DFT results

TiSiC₂ (P3m1, no. 156), +1% axial strain in the [0001] direction
functional: GLLB-SC
calculated lowest direct bandgap: 2.105 eV

Cs3CuF5 (C2/c)
functional: DFT-r2SCAN
density: 4.55 g/cc
E_compound − E_competing phases: 93 meV per atom
cohesive energy of the solid: 3.67 eV per atom

Ba₃GeO₅ (I4/mcm, no. 140)
functional: DFT-r2SCAN
net magnetic moment μ: 0.00 μ_B/atom

Ca3SbP (Pnma)
functional: DFT-HSE06
calculated E_gap: 1.74 eV

Na3TlF6 (P-31c)
functional: DFT-r2SCAN
high-frequency dielectric constant ε∞: 2.02
lowest optical phonon frequency ω_opt(Γ): 37 cm^-1
frequency of the highest optical mode at the Γ point (LO–TO splitting included): 470 cm^-1

ZrO2 (P42/nmc), +1% uniaxial strain along [110]
functional: DFT-PBE
conduction-band effective mass: 0.80 m₀

SmGa₄ (I4/mmm, no. 139)
functional: the free ion's multiplets
effective magnetic moment of the free f ion at 300 K: 1.6 μ_B

Gd2Pt15Cd3 (R-3m)
functional: DFT-r2SCAN
largest local moment: 7.00 μ_B
magnetization: 0.00 T
abs((N_↑ − N_↓)/(N_↑ + N_↓)) at EF: 0.0 %
energy by which FM order is favored over the best competing order: -1 meV per magnetic atom